First-principles data

According to DFT-HSE06, a Si vacancy in K₆Si₂O₇ (P2₁/c, #14) has a transition level above valence band (-1/-2) of 3.34 eV, a transition level below conduction band (-1/-2) of 1.91 eV, a transition level above valence band (-2/-3) of 4.59 eV, a transition level below conduction band (-2/-3) of 0.67 eV, a transition level above valence band (-3/-4) of 4.77 eV and a transition level below conduction band (-3/-4) of 0.49 eV.

At the r²SCAN with HSE06 band edges level, substitutional Cr on the Sn site in ilmenite-type calcium stannate shows a transition level above valence band (+2/+1) of 1.19 eV, a transition level below conduction band (+2/+1) of 3.60 eV, a transition level above valence band (+1/0) of 1.91 eV, a transition level below conduction band (+1/0) of 2.89 eV, a transition level above valence band (0/-1) of 2.93 eV and a transition level below conduction band (0/-1) of 1.87 eV.

According to r²SCAN+rVV10 with HSE06 band edges, Hg vacancy in HgCdTe2 (Pmn21) has a transition level above valence band (0/-2) of 0.26 eV and a transition level below conduction band (0/-2) of 0.46 eV.

According to PBE0, substitutional La on the Hf site adjacent to substitutional C on the O site in monoclinic hafnium oxide (P2₁/c, #14) has a transition level above valence band (+3/+2) of 3.42 eV, a transition level above valence band (+2/0) of 3.45 eV, a transition level above valence band (0/-1) of 3.61 eV, a transition level above valence band (-1/-2) of 4.07 eV and a transition level above valence band (-2/-3) of 4.26 eV.

According to r²SCAN with HSE06 band edges, interstitial Zr in Mg4ZrN4 (P-1) (remark: further charges may be stable) has a transition level above valence band (+4/+3) of 1.59 eV and a transition level below conduction band (+4/+3) of 0.82 eV.

At the PBE0 level, substitutional Mg on the Ga site adjacent to substitutional C on the O site in monoclinic gallium oxide shows a transition level above valence band (0/-1) of 3.75 eV and a transition level above valence band (-1/-2) of 4.20 eV.

At the r²SCAN with HSE06 band edges level, substitutional F on the Te site in TiCu₂Te₃ (C2/m, #12) (Wyckoff position 4i (0.42, 0, 0.64)) (remark: further charges may be stable) shows a transition level above valence band (+1/0) of 0.14 eV and a transition level below conduction band (+1/0) of 0.25 eV.

According to r²SCAN with HSE06 band edges, substitutional N on the O site in WSc₆O₁₂ (R-3, #148) (18f site at (0.02, 0.18, 0.88)) (remark: further charges may be stable) has a transition level above valence band (+3/-1) of 1.67 eV and a transition level below conduction band (+3/-1) of 2.99 eV.

According to r²SCAN with HSE06 band edges, substitutional N on the O site in foordite (tin niobate) (8f site at (0.22, 0.06, 0.35)) (remark: further charges may be stable) has a transition level above valence band (0/-1) of 0.44 eV.

According to DFT-HSE06, interstitial P in wurtzite indium phosphide (P6₃mc, #186) (remark: further charges may be stable) has a transition level above valence band (+3/+1) of 0.08 eV, a transition level below conduction band (+3/+1) of 1.40 eV, a transition level above valence band (+1/0) of 0.77 eV, a transition level below conduction band (+1/0) of 0.70 eV, a transition level above valence band (0/-1) of 1.28 eV and a transition level below conduction band (0/-1) of 0.20 eV.

At the DD-RSH-CAM level, substitutional F on the Te site in Cd₄TeSeS₂ (I-42m, #121) (remark: further charges may be stable) shows a transition level above valence band (+1/-1) of 1.93 eV and a transition level below conduction band (+1/-1) of 0.10 eV.

According to DFT-HSE06, substitutional F on the O site in Hg₂GeO₄ (Fddd, #70) has a transition level above valence band (+1/0) of 2.24 eV and a transition level below conduction band (+1/0) of 0.04 eV.

At the DFT-HSE06 level, substitutional Cl on the O site in ZrGe₂O₆ (C2/c, #15) (8f site at (0.13, 0.49, 0.95)) shows a transition level above valence band (+1/-1) of 4.13 eV and a transition level below conduction band (+1/-1) of 1.92 eV.

At the DD-RSH-CAM level, S vacancy in MgPSeS2 (C2/m) shows a transition level above valence band (-1/-2) of 3.70 eV and a transition level below conduction band (-1/-2) of 0.38 eV.

At the DFT-HSE06 level, substitutional Cl on the O site in RbZn₂HP₂O₈ (P-1, #2) (Wyckoff position 2i (0.46, 0.73, 0.98)) shows a transition level above valence band (+1/-1) of 3.80 eV and a transition level below conduction band (+1/-1) of 2.16 eV.

According to r²SCAN with HSE06 band edges, interstitial Ag in α-AgSbS2 (C2/c) has a transition level above valence band (+1/-1) of 1.47 eV and a transition level below conduction band (+1/-1) of 0.65 eV.

According to r²SCAN with HSE06 band edges, substitutional Mg on the Na site in UBa₂Na₂O₂S₄ (P-1, #2) (remark: further charges may be stable) has a transition level above valence band (+1/0) of 1.71 eV and a transition level below conduction band (+1/0) of 0.85 eV.

According to r²SCAN with HSE06 band edges, a Sc antisite on the Nb site in wolframite-type scandium niobate (remark: further charges may be stable) has a transition level above valence band (+3/+2) of 0.68 eV, a transition level below conduction band (+3/+2) of 4.45 eV, a transition level above valence band (+2/-1) of 1.04 eV, a transition level below conduction band (+2/-1) of 4.09 eV, a transition level above valence band (-1/-2) of 1.41 eV and a transition level below conduction band (-1/-2) of 3.72 eV.

At the r²SCAN+rVV10 with HSE06 band edges level, Mg on Sc's site in Sr3ScP3 (P21/c) shows a transition level above valence band (+3/0) of 0.30 eV, a transition level below conduction band (+3/0) of 2.05 eV, a transition level above valence band (0/-1) of 0.58 eV and a transition level below conduction band (0/-1) of 1.76 eV.

According to r²SCAN with HSE06 band edges, a Nb vacancy in niobium dioxide (NbO₂) (P2₁/c, #14) has a transition level above valence band (+1/-1) of 0.93 eV.

According to DFT-HSE06, substitutional F on the O site in ReNa₃Rb₂O₆ (C2/m, #12) (Wyckoff position 4i (0.3, 0, 0.67)) (remark: further charges may be stable) has a transition level above valence band (+1/0) of 2.73 eV and a transition level below conduction band (+1/0) of 0.81 eV.

At the r²SCAN with HSE06 band edges level, a vanadium vacancy in tetragonal scheelite bismuth vanadate (I4₁/a, #88) shows a transition level above valence band (-1/-5) of 1.48 eV and a transition level below conduction band (-1/-5) of 1.81 eV.

At the r²SCAN+rVV10 with HSE06 band edges level, Ag on Cd's site in AgCuCdSiTe4 (I-4) shows a transition level above valence band (0/-1) of 0.04 eV and a transition level below conduction band (0/-1) of 1.13 eV.

At the DD-RSH-CAM level, Te on As's site in Sr2Zn2As3 (C2/m) (site 4i at 0.35 0 0.71) shows a transition level above valence band (+1/0) of 0.67 eV and a transition level below conduction band (+1/0) of 0.01 eV.

At the DFT-HSE06 level, substitutional Sn on the Sb site in tetradymite-type Sb₂Te₂Se (R-3m, #166) shows a transition level above valence band (0/-1) of 0.00 eV and a transition level below conduction band (0/-1) of 0.35 eV.

At the r²SCAN with HSE06 band edges level, substitutional Cr on the Ga site in indium gallium zinc oxide (ZnInGaO₄) (R3m, #160) shows a transition level above valence band (+3/+2) of 0.26 eV, a transition level below conduction band (+3/+2) of 2.75 eV, a transition level above valence band (+2/+1) of 0.82 eV, a transition level below conduction band (+2/+1) of 2.19 eV, a transition level above valence band (+1/0) of 1.96 eV and a transition level below conduction band (+1/0) of 1.05 eV.

According to DFT-HSE06, a S vacancy in InSbS₃ (Pnma, #62) (crystallographic site 4c, frac. coords. [0.0, 0.25, 0.88]) (remark: further charges may be stable) has a transition level above valence band (+2/0) of 1.69 eV and a transition level below conduction band (+2/0) of 0.45 eV.

At the r²SCAN with HSE06 band edges level, substitutional Cr on the Sc site in ScGeSbO₆ (P4₂nm, #102) (remark: further charges may be stable; Its formation energy is below zero at every Fermi level, so either the crystal takes up this defect in bulk, or a competing phase that would limit it isn't listed) shows a transition level above valence band (+2/+1) of 0.50 eV, a transition level below conduction band (+2/+1) of 3.29 eV, a transition level above valence band (+1/0) of 1.36 eV and a transition level below conduction band (+1/0) of 2.43 eV.

According to r²SCAN with HSE06 band edges, interstitial Na in Na₂LiN₃H₆ (P4₂/m, #84) has a transition level above valence band (+1/0) of 3.96 eV and a transition level below conduction band (+1/0) of 0.03 eV.

According to DFT-HSE06, substitutional Nb on the Mo site adjacent to substitutional N on the S site in molybdenite (molybdenum disulfide) (P6₃/mmc, #194) has a transition level above valence band (0/-1) of 0.27 eV, a transition level below conduction band (0/-1) of 1.16 eV, a transition level above valence band (-1/-2) of 0.82 eV and a transition level below conduction band (-1/-2) of 0.62 eV.

At the r²SCAN with HSE06 band edges level, P on Si's site in Ca4Si2O7F2 (P21/c) (site 4e at 0.35 0.69 0.88) shows a transition level above valence band (+1/-1) of 4.99 eV and a transition level below conduction band (+1/-1) of 1.47 eV.

At the r²SCAN with HSE06 band edges level, an Ag vacancy in AgDy₃GeS₇ (P6₃, #173) (remark: 4f levels left out) shows a transition level above valence band (0/-1) of 0.85 eV and a transition level below conduction band (0/-1) of 2.07 eV.